Simulation summary

* fcc thallium: PBEsol unit cell volume (4 atoms) 113.4 Å³
* Zn2SnGeO6 (C2/m): LDA unit cell volume 223.4 Å³, number of formula units Z 2